Simulation summary

VBO4 (I-4) by r2SCAN+rVV10 -> bulk modulus 22 GPa
Ca3La2 (#166) by r²SCAN -> bulk modulus 20 GPa
Ba3SeO6 (#148) by GGA-PBEsol -> bulk modulus 106 GPa
Sc3Se (Cmcm) by r²SCAN -> bulk modulus 73 GPa
SrSiF (R-3m) by SevenNet-l3i5 (machine-learned potential) -> bulk modulus 58 GPa
La3P2Te (#71) by GGA-PBEsol -> bulk modulus 73 GPa
MgNb2O2F8 (#12) by SevenNet-l3i5+D3(BJ) (machine-learned potential) -> bulk modulus 22 GPa
Zr6AlGa2N3 (#12) by GGA-PBEsol -> bulk modulus 150 GPa
CaScMg2Pd4 (#166) by r²SCAN -> bulk modulus 77 GPa
K4Na2TeO6 (#14) by r²SCAN -> bulk modulus 55 GPa
Cu4ZrTe4 (I-42m) by r2SCAN+rVV10 -> bulk modulus 60 GPa
In2SeS2 (#109) by r2SCAN+rVV10 -> bulk modulus 21 GPa
Fe4PdPt (#216) by r²SCAN -> bulk modulus 190 GPa
MgSb4Te7 (#164) by r2SCAN+rVV10 -> bulk modulus 33 GPa
SrGa5 (#191) by GGA-PBEsol -> bulk modulus 49 GPa
VMo2C2 (#166) by GGA-PBEsol -> bulk modulus 300 GPa